First-principles data

We ran r2SCAN+rVV10 on amorphous Hf₀.₅₉Si₀.₁₅Al₀.₁₃La₀.₁₃O₁.₈₇ (remark: a learned potential made the glass) and found that its mass density is 7.193 g cm⁻³, its Young modulus is 113 GPa, its average cation coordination number is 5.79, its average bond length is 2.091 Å and its formation energy is -3.56 eV per atom.
We ran r2SCAN on RbNa2AuO2 (Pnnm) and found that its ρ is 5.33 g cm⁻³, its formation energy ΔE_cp relative to the most competing phases is -14 meV/atom and its cohesion energy is 3.19 eV per atom.
We ran r2SCAN+rVV10 on amorphous Ga₀.₄₃Sn₀.₄₂Zn₀.₀₉Al₀.₀₆O₁.₆₆₅ (remark: a learned potential made the glass) and found that its mass density is 5.78 g cm⁻³.
We ran r2SCAN on trigonal ScY₂N₃ (P-3m1) and found that its ρ is 5.40 g cm⁻³, its formation energy ΔE_cp relative to the most competing phases is 52 meV/atom and its cohesion energy is 6.42 eV per atom.